Computed values

According to PBEsol, cubic ScCu4Ga (No. 216) has an E_f of -0.29 eV per atom.
At the r2SCAN level, orthorhombic Sc2Ir3Ga5 (No. 36) shows an E_f of -0.72 eV per atom.
According to r2SCAN+U, MnFeRuO6 (P312) has an E_f of -1.52 eV per atom.
At the MACE-MPA-0 (machine-learned potential) level, tetragonal Ti8Ni (No. 139) shows an E_f of -0.04 eV per atom.